Formula, Symmetry, Theory, Anisotropic Eliashberg Tc (r2SCAN) [K]
Lu5SbTe5, #12, anisotropic Eliashberg theory in r2SCAN, 0.0